## C12H8Ag2N4 [C2/c], (100) surface, ending in half a plane of Ag over N, from the bulk band edges
r2SCAN+rVV10 results
valence band maximum below the vacuum level: 5.8 eV

## VCa₂N₃ [C2/c], (010) slab, outermost layer 2 Ca, subsurface 2 N, from the bulk band edges
DFT (r2SCAN) results
valence band maximum below the vacuum level: 2.8 eV

## α-Ga₄GeO₈, (010) slab, outermost layer Ga₄GeO₈, subsurface Ga₄GeO₈, from the bulk band edges
DFT (r2SCAN) results
valence band maximum below the vacuum level: 7.3 eV

## Sc2O2(SeO3) [P21/c], (21-1) surface, ending in OSe (out of Sc2OSe) over O, half a plane of O, half a plane of O, O, 2 O, O, 2 Sc (out of Sc2OSe) and Sc2OSe, from the bulk band edges
DFT (r2SCAN) results
valence band maximum below the vacuum level: 7.0 eV

## double perovskite PtMgLa₂O₆, (111) slab, outermost layer O, subsurface 3 O, from the bulk band edges
hybrid DFT (HSE06) results
valence band maximum below the vacuum level: 6.4 eV